Simulation summary

| crystal | symmetry | functional | result | observed |
|---|---|---|---|---|
| SrFeNpO₅ | No. 15 | r2SCAN+U shifted to the HSE06 gap | refractive index extrapolated to infinite wavelength 2.16; high-frequency relative permittivity 4.65; n at 589 nm 2.46; long-wavelength birefringence 0.120; Δn at 589 nm 0.266; optical absorption edge at 1 μm⁻¹ (direct transitions only) 2.05 eV | - |
| RaAg₂SnS₄ | No. 23 | r2SCAN+rVV10 shifted to the HSE06 gap | refractive index extrapolated to infinite wavelength 2.41; high-frequency relative permittivity 5.83; n at 589 nm 2.58; long-wavelength birefringence 0.129; Δn at 589 nm 0.148; optical absorption edge at 1 μm⁻¹ (direct transitions only) 2.89 eV | - |
| Li₂NpO₄ | No. 62 | r2SCAN shifted to the HSE06 gap | refractive index extrapolated to infinite wavelength 2.03; high-frequency relative permittivity 4.13; n at 589 nm 2.09; long-wavelength birefringence 0.017; Δn at 589 nm 0.004; Abbe number (ν_d) 26 | - |
| ordered Ba₀.₅Ca₀.₅F₂ | No. 141 | r2SCAN shifted to the HSE06 gap | refractive index extrapolated to infinite wavelength 1.49; high-frequency relative permittivity 2.23; n at 589 nm 1.50; long-wavelength birefringence 0.004; Δn at 589 nm 0.005; Abbe number (ν_d) 95 | - |
| Cs₂BeBr₄ | No. 11 | r2SCAN+rVV10 shifted to the HSE06 gap | refractive index extrapolated to infinite wavelength 1.72; high-frequency relative permittivity 2.94; n at 589 nm 1.74; long-wavelength birefringence 0.011; Δn at 589 nm 0.011; Abbe number (ν_d) 40 | - |
| Rb₂CrF₅ | No. 62 | r2SCAN+U shifted to the HSE06 gap | refractive index extrapolated to infinite wavelength 1.49; high-frequency relative permittivity 2.23; n at 589 nm 1.50; long-wavelength birefringence 0.003; Δn at 589 nm 0.003; Abbe number (ν_d) 81 | - |
| Ca₃In₂Sb₄ | No. 58 | r2SCAN+rVV10 shifted to the HSE06 gap | refractive index extrapolated to infinite wavelength 3.62; high-frequency relative permittivity 13.1; n at 589 nm 4.48; long-wavelength birefringence 0.240; Δn at 589 nm 0.395; optical absorption edge at 1 μm⁻¹ (direct transitions only) 0.62 eV | - |
| Ca2InGaO5 | Cmc21 | r2SCAN shifted to the HSE06 gap | refractive index extrapolated to infinite wavelength 1.88; high-frequency relative permittivity 3.52; n at 589 nm 1.91; long-wavelength birefringence 0.025; Δn at 589 nm 0.027; Abbe number (ν_d) 35 | - |
| KAgPuS₃ | No. 63 | r2SCAN+rVV10 shifted to the HSE06 gap | refractive index extrapolated to infinite wavelength 2.62; high-frequency relative permittivity 6.89; n at 589 nm 3.49; long-wavelength birefringence 0.558; Δn at 589 nm 1.760; optical absorption edge at 1 μm⁻¹ (direct transitions only) 1.67 eV | - |
| Ra₂PoF₈ | No. 44 | r2SCAN shifted to the HSE06 gap + spin-orbit coupling | refractive index extrapolated to infinite wavelength 1.71; high-frequency relative permittivity 2.92; n at 589 nm 1.73; long-wavelength birefringence 0.061; Δn at 589 nm 0.066; Abbe number (ν_d) 41 | - |
| ordered CuIn₀.₅Al₀.₅Se₂ | No. 121 | r2SCAN shifted to the HSE06 gap | refractive index extrapolated to infinite wavelength 2.74; high-frequency relative permittivity 7.49; n at 589 nm 2.94; long-wavelength birefringence 0.056; Δn at 589 nm 0.052; optical absorption edge at 1 μm⁻¹ (direct transitions only) 1.21 eV | - |
| ThTe2I2 | C2/m | r2SCAN+rVV10 shifted to the HSE06 gap | refractive index extrapolated to infinite wavelength 2.58; high-frequency relative permittivity 6.68; n at 589 nm 3.12; long-wavelength birefringence 0.498; Δn at 589 nm 1.203; optical absorption edge at 1 μm⁻¹ (direct transitions only) 2.04 eV | - |
| BiZnO₂I | No. 11 | r2SCAN shifted to the HSE06 gap + spin-orbit coupling | refractive index extrapolated to infinite wavelength 2.29; high-frequency relative permittivity 5.23; n at 589 nm 2.42; long-wavelength birefringence 0.135; Δn at 589 nm 0.165; Abbe number (ν_d) 12 | - |
| Ag(O₂)F | No. 63 | r2SCAN+rVV10 shifted to the HSE06 gap | refractive index extrapolated to infinite wavelength 2.06; high-frequency relative permittivity 4.22; n at 589 nm 2.40; long-wavelength birefringence 0.213; Δn at 589 nm 0.251; optical absorption edge at 1 μm⁻¹ (direct transitions only) 2.37 eV | - |
| KNaRhCl6 | P312 | r2SCAN+rVV10 shifted to the HSE06 gap | refractive index extrapolated to infinite wavelength 2.04; high-frequency relative permittivity 4.18; n at 589 nm 2.63; long-wavelength birefringence 0.073; Δn at 589 nm 1.433; optical absorption edge at 1 μm⁻¹ (direct transitions only) 1.50 eV | - |
| Na₂PbUF₈ | No. 47 | r2SCAN+U shifted to the HSE06 gap | refractive index extrapolated to infinite wavelength 1.57; high-frequency relative permittivity 2.47; n at 589 nm 1.59; long-wavelength birefringence 0.025; Δn at 589 nm 0.028; Abbe number (ν_d) 53 | - |
| TaFeOsAl | F-43m | r2SCAN shifted to the HSE06 gap | refractive index extrapolated to infinite wavelength 4.57; high-frequency relative permittivity 20.8; n at 589 nm 5.80; optical absorption edge at 1 μm⁻¹ (direct transitions only) 1.50 eV; calculated absorption onset energy minus bandgap 0.32 eV; optical absorption edge at 10 μm⁻¹ (direct transitions only) 1.94 eV | - |
| cesium hexaiodozirconate | No. 225 | r2SCAN+rVV10 shifted to the HSE06 gap | refractive index extrapolated to infinite wavelength 2.13; high-frequency relative permittivity 4.54; n at 589 nm 2.32; optical absorption edge at 1 μm⁻¹ (direct transitions only) 2.77 eV; calculated absorption onset energy minus bandgap 0.17 eV; optical absorption edge at 10 μm⁻¹ (direct transitions only) 2.95 eV | - |
| Li2EuGeSeS3 | Cm | r2SCAN shifted to the HSE06 gap | refractive index extrapolated to infinite wavelength 2.21; high-frequency relative permittivity 4.90; n at 589 nm 2.39; long-wavelength birefringence 0.058; Δn at 589 nm 0.084; optical absorption edge at 1 μm⁻¹ (direct transitions only) 2.17 eV | - |
| Cs₃TlCo₂F₈ | No. 164 | r2SCAN+U shifted to the HSE06 gap | refractive index extrapolated to infinite wavelength 1.55; high-frequency relative permittivity 2.42; n at 589 nm 1.57; long-wavelength birefringence 0.009; Δn at 589 nm 0.008; Abbe number (ν_d) 45 | - |
| Cs₃Sr₂PaO₆ | No. 12 | r2SCAN shifted to the HSE06 gap | refractive index extrapolated to infinite wavelength 1.86; high-frequency relative permittivity 3.47; n at 589 nm 1.90; long-wavelength birefringence 0.022; Δn at 589 nm 0.022; Abbe number (ν_d) 37 | - |
| YAcUO₆ | No. 163 | r2SCAN shifted to the HSE06 gap | refractive index extrapolated to infinite wavelength 1.95; high-frequency relative permittivity 3.80; n at 589 nm 1.99; long-wavelength birefringence 0.106; Δn at 589 nm 0.114; Abbe number (ν_d) 32 | - |
| KBa₂RhH₈ | No. 164 | r2SCAN shifted to the HSE06 gap | refractive index extrapolated to infinite wavelength 2.00; high-frequency relative permittivity 4.00; n at 589 nm 2.09; long-wavelength birefringence 0.011; Δn at 589 nm 0.023; Abbe number (ν_d) 15 | - |
| TlPbGaS₃ | No. 63 | r2SCAN shifted to the HSE06 gap + spin-orbit coupling | refractive index extrapolated to infinite wavelength 2.89; high-frequency relative permittivity 8.37; n at 589 nm 3.40; long-wavelength birefringence 0.149; Δn at 589 nm 0.148; optical absorption edge at 1 μm⁻¹ (direct transitions only) 1.66 eV | - |
| 8H-cadmium(II) iodide | No. 156 | r2SCAN shifted to the HSE06 gap + spin-orbit coupling | refractive index extrapolated to infinite wavelength 2.24; high-frequency relative permittivity 5.01; n at 589 nm 2.35; long-wavelength birefringence 0.033; Δn at 589 nm 0.035; Abbe number (ν_d) 14 | CdI2 (phase not stated): refractive index = 2.7 (at 600 nm), electronic permittivity = 4.6 (in the basal plane, infrared reflectivity), size of the birefringence = 0.2 (single crystal, at 650 nm, approximate, uniaxial negative) |
| LiLaOTe | No. 129 | r2SCAN shifted to the HSE06 gap | refractive index extrapolated to infinite wavelength 2.39; high-frequency relative permittivity 5.73; n at 589 nm 2.54; long-wavelength birefringence 0.065; Δn at 589 nm 0.084; Abbe number (ν_d) 13 | - |
| LuCuSeS | No. 156 | r2SCAN shifted to the HSE06 gap | refractive index extrapolated to infinite wavelength 2.73; high-frequency relative permittivity 7.43; n at 589 nm 2.99; long-wavelength birefringence 0.048; Δn at 589 nm 0.074; optical absorption edge at 1 μm⁻¹ (direct transitions only) 2.79 eV | - |
| Tl₂AgBr₂Cl | No. 36 | r2SCAN+rVV10 shifted to the HSE06 gap | refractive index extrapolated to infinite wavelength 2.17; high-frequency relative permittivity 4.69; n at 589 nm 2.27; long-wavelength birefringence 0.001; Δn at 589 nm 0.001; Abbe number (ν_d) 14 | - |
| ErVO4 | I41/a | r2SCAN shifted to the HSE06 gap | refractive index extrapolated to infinite wavelength 2.18; high-frequency relative permittivity 4.73; n at 589 nm 2.24; long-wavelength birefringence 0.125; Δn at 589 nm 0.139; Abbe number (ν_d) 24 | - |
| BaYAgF₆ | No. 163 | r2SCAN shifted to the HSE06 gap | refractive index extrapolated to infinite wavelength 1.47; high-frequency relative permittivity 2.16; n at 589 nm 1.48; long-wavelength birefringence 0.011; Δn at 589 nm 0.012; Abbe number (ν_d) 78 | - |
| Li₂TlCeBr₆ | No. 146 | r2SCAN+U shifted to the HSE06 gap | refractive index extrapolated to infinite wavelength 1.79; high-frequency relative permittivity 3.22; n at 589 nm 1.82; long-wavelength birefringence 0.022; Δn at 589 nm 0.023; Abbe number (ν_d) 39 | - |
| KRaEuWO₆ | No. 216 | r2SCAN shifted to the HSE06 gap | refractive index extrapolated to infinite wavelength 2.00; high-frequency relative permittivity 4.02; n at 589 nm 2.06; Abbe number (ν_d) 22; optical absorption edge at 1 μm⁻¹ (direct transitions only) 3.39 eV; calculated absorption onset energy minus bandgap 0.20 eV | - |